According to r2SCAN+U, SrTiO<sub>2</sub> (P4/nmm, tetragonal) has an E(lowest non-FM order) − E(FM) of -108 meV per magnetic atom.